Compound  Symmetry  Case  lab value  Method  Result
VMoN  Imma  at the lattice parameters of TiMoN  -  PBEsol+DMFT  γ$_{el}$ 5.367 mJ/(mol K²)
V$_6$NiSi  Pm$\bar{3}$  -  -  r2SCAN  E above hull 26 meV/atom; E$_{coh}$ 4.98 eV per atom; density of states at the Fermi energy 1.12 per eV per atom; bare electronic specific heat coefficient γ 21.04 mJ/(mol K²); calculated density 6.44 g/cm^3
Hg6As2Br2Cl  P-1  -  -  r2SCAN+rVV10  E above hull 95 meV/atom; E$_{coh}$ 1.59 eV per atom; density of states at the Fermi energy 0.10 per eV per atom; bare electronic specific heat coefficient γ 2.6 mJ/(mol K²); calculated density 8.58 g/cm^3; SOC-corrected formation energy -0.230 eV per atom
BaNi$_5$Sb$_3$  Cmcm  -  -  r2SCAN  E above hull 12 meV/atom; E$_{coh}$ 4.04 eV per atom; density of states at the Fermi energy 0.55 per eV per atom; bare electronic specific heat coefficient γ 11.61 mJ/(mol K²); calculated density 8.02 g/cm^3; SOC-corrected formation energy -0.376 eV per atom
ScHfCo$_2$  P4/mmm  -  -  r2SCAN  E above hull 0.0 meV/atom; E$_{coh}$ 5.34 eV per atom; density of states at the Fermi energy 0.37 per eV per atom; bare electronic specific heat coefficient γ 3.44 mJ/(mol K²); calculated density 9.07 g/cm^3; SOC-corrected formation energy -0.389 eV per atom
α-VIr  Cmmm  -1.5% axial strain in the [100] direction  -  PBEsol+DMFT  γ$_{el}$ 4.796 mJ/(mol K²)
PtRh$_3$  Cmmm  -  -  PBEsol  wavenumber of the lowest-lying optical phonon at the Brillouin zone centre (negative if imaginary) 122.8 cm⁻¹; average linear CTE at 300 K 7.863 ×10⁻⁶ K⁻¹; Grüneisen parameter at 300 K 2.361; molar heat capacity at constant pressure and 300 K 100.24 J/(mol K); S at 298.15 K 133.12 J/(mol K)
Nb$_6$MnRu$_5$  Immm  -  -  r2SCAN  E above hull 93 meV/atom; E$_{coh}$ 6.31 eV per atom; density of states at the Fermi energy 0.79 per eV per atom; bare electronic specific heat coefficient γ 22.4 mJ/(mol K²); calculated density 9.89 g/cm^3
orthorhombic molybdenum hemicarbide (Mo2C)  -  -  standard entropy 65.8 J/(mol K) (orthorhombic, 298 K)  r2SCAN  S$_{vib}$(50 K) 3.0 J/(mol K); S$_{vib}$(100 K) 16.5 J/(mol K); S$_{vib}$(200 K) 43.8 J/(mol K); S$_{vib}$(298 K) 65.1 J/(mol K); S$_{vib}$(600 K) 110.7 J/(mol K); S$_{vib}$(1000 K) 147.3 J/(mol K)
Sc$_4$RhAg$_3$  P4/mmm  -  -  r2SCAN  E above hull 13 meV/atom; E$_{coh}$ 4.23 eV per atom; density of states at the Fermi energy 0.72 per eV per atom; bare electronic specific heat coefficient γ 13.60 mJ/(mol K²); calculated density 6.61 g/cm^3
Ti$_3$Mo$_2$Ga  Cmmm  -  -  r2SCAN  E above hull 44 meV/atom; E$_{coh}$ 4.97 eV per atom; density of states at the Fermi energy 0.91 per eV per atom; bare electronic specific heat coefficient γ 12.84 mJ/(mol K²); calculated density 7.11 g/cm^3
LaCu$_2$Sn  P6$_3$/mmc  -  -  r2SCAN  E above hull 107 meV/atom; E$_{coh}$ 4.14 eV per atom; density of states at the Fermi energy 0.86 per eV per atom; bare electronic specific heat coefficient γ 8.08 mJ/(mol K²); calculated density 7.67 g/cm^3; SOC-corrected formation energy -0.395 eV per atom
VTe2  P-3m1  -  -  PBEsol+DMFT  γ$_{el}$ 21.174 mJ/(mol K²)
Ba$_4$Sn$_3$O$_{10}$  I4/mmm  -  -  r2SCAN  molar heat capacity at constant volume at 50 K 76 J/(mol K); molar heat capacity at constant volume at 100 K 187 J/(mol K); molar heat capacity at constant volume at 200 K 303 J/(mol K); molar heat capacity at constant volume at 298 K 355 J/(mol K); molar heat capacity at constant volume at 600 K 403 J/(mol K); molar heat capacity at constant volume at 1000 K 416 J/(mol K)
baddeleyite-type tantalum oxide nitride (TaON)  -  -  -  r2SCAN  molar heat capacity at constant volume at 50 K 6.3 J/(mol K); molar heat capacity at constant volume at 100 K 19.2 J/(mol K); molar heat capacity at constant volume at 200 K 39.9 J/(mol K); molar heat capacity at constant volume at 298 K 52.8 J/(mol K); molar heat capacity at constant volume at 600 K 67.5 J/(mol K); molar heat capacity at constant volume at 1000 K 72.0 J/(mol K)
Y$_6$Cu$_5$Al  Cmmm  -  -  r2SCAN  E above hull 34 meV/atom; E$_{coh}$ 4.23 eV per atom; density of states at the Fermi energy 0.55 per eV per atom; bare electronic specific heat coefficient γ 15.5 mJ/(mol K²); calculated density 5.70 g/cm^3
Na$_2$H$_2$P$_2$O$_6$·6H$_2$O  C2/c  -  -  r2SCAN+rVV10  S$_{vib}$(50 K) 30 J/(mol K); S$_{vib}$(100 K) 108 J/(mol K); S$_{vib}$(200 K) 270 J/(mol K); S$_{vib}$(298 K) 405 J/(mol K); S$_{vib}$(600 K) 723 J/(mol K); S$_{vib}$(1000 K) 1011 J/(mol K)
LaZrN$_2$  R$\bar{3}$m  -  -  r2SCAN  E above hull 0.0 meV/atom; E$_{coh}$ 6.56 eV per atom; density of states at the Fermi energy 0.27 per eV per atom; bare electronic specific heat coefficient γ 2.60 mJ/(mol K²); calculated density 7.33 g/cm^3
GaGe$_2$Sb  I$\bar{4}$2d  -  -  r2SCAN, harmonic, at constant volume  C$_v$ (r2SCAN, harmonic, T = 298 K) 94.0 J/(mol K)
Hf$_4$Nb$_2$Sn$_3$C$_3$  C2/c  -  -  r2SCAN  E above hull 8 meV/atom; E$_{coh}$ 6.63 eV per atom; density of states at the Fermi energy 0.37 per eV per atom; bare electronic specific heat coefficient γ 10.4 mJ/(mol K²); calculated density 10.7 g/cm^3; SOC-corrected formation energy -0.718 eV per atom
La$_2$PdAu$_3$Al$_4$  P$\bar{4}$m2  -  -  r2SCAN  E above hull 0.0 meV/atom; E$_{coh}$ 4.51 eV per atom; density of states at the Fermi energy 0.51 per eV per atom; bare electronic specific heat coefficient γ 12.1 mJ/(mol K²); calculated density 8.77 g/cm^3; SOC-corrected formation energy -0.883 eV per atom
clausthalite (lead monoselenide) (PbSe)  -  -  bulk modulus 47.7 GPa (cubic, from elastic constants), heat capacity 50.2 J/(mol K)  r2SCAN+rVV10  static bulk modulus B$_0$ 54 GPa; bulk modulus at 0 K 54 GPa; bulk modulus at 300 K 51 GPa; C$_p$(300 K) 51.2 J/(mol K); specific heat c at T = 300 K 0.179 J/g·K
W$_2$TiHf$_2$N$_5$  Imm2  -  -  PBEsol+DMFT  γ$_{el}$ 8.85 mJ/(mol K²)
TaO(AsO$_4$)  Cmc2$_1$  -  -  r2SCAN, harmonic, at constant volume  C$_v$ (r2SCAN, harmonic, T = 298 K) 126.0 J/(mol K)